Within r²SCAN, an isolated sheet of WSSe [P-3m1] (4 monolayers) is found to have an effective mass of electrons of 0.57 m_e.

antifluorite Li2Se (under uniaxial strain of +0.8% in the [001] direction) was studied in r²SCAN (remark: doubtful), where its effective mass of electrons equals 0.38 m_e.

layered LiNbO2 was studied in optB86b-vdW, where its effective mass of electrons equals 1.67 m_e.

Within r²SCAN, InAl2PAs2 [I-4m2] (+1.5% (001) biaxial strain, out-of-plane dimension fixed) is found to have an effective mass of electrons of 0.13 m_e.

Within GGA-PBEsol, GaAlP2 [P-4m2] (+2% (001) biaxial strain, out-of-plane dimension fixed) is found to have an effective mass of electrons of 0.28 m_e.

In8AlGaAs10 [Pm] was studied in r2SCAN+rVV10 (remark: doubtful: the gap is so narrow that the bands may be inverted), where its effective mass of electrons equals 0.02 m_e.

Within r²SCAN, In2AsSeBr [Pmn21] is found to have an effective mass of electrons of 0.21 m_e.

Mg2SnSiN4 [I-4] was studied in GGA-PBE, where its effective mass of electrons equals 0.26 m_e.

Within GGA-PBEsol, HfGeO4 [I-4m2] is found to have an effective mass of electrons of 0.50 m_e.

defect chalcopyrite HgIn2Te4 [I-4] was studied in r²SCAN, where its effective mass of electrons equals 0.10 m_e.

NaLaTi2O6 [Amm2] (+2.4% biaxial strain in the (010) plane, other dimensions held) was studied in GGA-PBE, where its effective mass of electrons equals 0.94 m_e.

Within r2SCAN+rVV10, Cs2CuPdI5 [Pmm2] is found to have an effective mass of electrons of 0.34 m_e.

zinc blende AlAs [F-43m] (under uniaxial strain of +1% in the [001] direction) was studied in GGA-PBEsol, where its effective mass of electrons equals 0.31 m_e. Experiment gives unstrained AlAs (F-43m) an electron mass of 0.71 m_e (low temperature).

Within GLLB-SC, In2GaAlN4 [Cm] (under uniaxial strain of +1.5% in the [100] direction) is found to have an effective mass of electrons of 0.13 m_e.

Sc3AlN4 [I4/mmm] (-1% (001) biaxial strain) was studied in optB88-vdW (remark: doubtful), where its effective mass of electrons equals 0.22 m_e.

Within GGA-PBE, GaAl2N3 [I4/mmm] (-2.25% (100) biaxial strain) (remark: doubtful) is found to have an effective mass of electrons of 0.36 m_e.

LuScInN3 [I4mm] was studied in r²SCAN, where its effective mass of electrons equals 0.30 m_e.

Within GGA-PBEsol, Ba2ScNbO6 [P4/mmm] (-1% (001) biaxial strain) (remark: doubtful) is found to have an effective mass of electrons of 0.42 m_e.

Within GGA-PBEsol, TlCl [Fm-3m] is found to have an effective mass of electrons of 0.32 m_e. Measurements on TlCl (phase not stated) find an electron mass of 0.551 m_e (polaron mass, at 5 K or lower, cyclotron resonance).

Within GGA-PBE, GeSiO4 [Cmmm] is found to have an effective mass of electrons of 0.31 m_e.

Ag3PS4 [Pmn21] was studied in r²SCAN, where its effective mass of electrons equals 0.25 m_e.

Within r²SCAN, Ba2Mn2SbAsF2 [P4/nmm] is found to have an effective mass of electrons of 2.81 m_e.

ScAl2N3 [P3m1] (uniaxial strain ∥ [0001]: +3%, transverse dimensions constant) was studied in GGA-PBE, where its effective mass of electrons equals 1.30 m_e.

Within GFN1-xTB (tight binding), 2H-SiC ([0001]–[11-20] shear strain: +1.5%) is found to have an effective mass of electrons of 0.55 m_e. Experiment gives unstrained SiC (phase not stated) an electron mass of 0.6 m_e (mean value).

Within GGA-PBEsol, In3GaN4 [R-3m] is found to have an effective mass of electrons of 0.08 m_e.

TiSi2C3 [I-4m2] (+1% biaxial strain in the (001) plane) was studied in GGA-PBE (remark: doubtful), where its effective mass of electrons equals 0.31 m_e.

Within LAK, GePbC2 [P-4m2] is found to have an effective mass of electrons of 0.05 m_e.

double perovskite Ca2TiSiO6 (+4.5% (001) biaxial strain) was studied in r²SCAN, where its effective mass of electrons equals 1.24 m_e.

Within PW91, MgZnSe2 [P3m1] is found to have an effective mass of electrons of 0.13 m_e.

MgSiO3 [C2/m] was studied in LDA, where its effective mass of electrons equals 0.43 m_e.

Na3AlP2 [C2/c] (-4.5% (001) biaxial strain, out-of-plane dimension fixed) was studied in GLLB-SC, where its effective mass of electrons equals 0.55 m_e.

Within AM05, GeSi3 [P3m1] (-1.6% biaxial strain in the (0001) plane) (remark: doubtful: the gap is so narrow that the bands may be inverted) is found to have an effective mass of electrons of 0.24 m_e.